At the r2SCAN level, BaPtSi (P213) shows an interband ε2 (3 eV) of 12 and an interband ε2 (5 eV) of 5.8. At the HSE06 level, a substitutionally disordered alloy of MoSeTe (P63/mmc) shows a gaps to the conduction edge at other points (K) of 1.49 eV. According to r2SCAN+rVV10, Y5BiTe5 (C2/m) has a resistivity times mean free path along worst axis of 35.6 ×10⁻¹⁶ Ω m². According to r2SCAN, Ca3Ni2Al7 (R-3m) has a bulk modulus of 75 GPa.